Crystal, Space group, Method, Result
Ba2SrCaCd, "P4/mmm, no. 123", PBEsol, unit cell volume (Z = 1) 260.3 Å³; volume per atom 52.06 Å³
ordered Sr0.5Ca0.5Cl2, "Cmmm, no. 65", r²SCAN, unit cell volume 372.1 Å³; number of atoms in the cell 12; volume per atom 31.01 Å³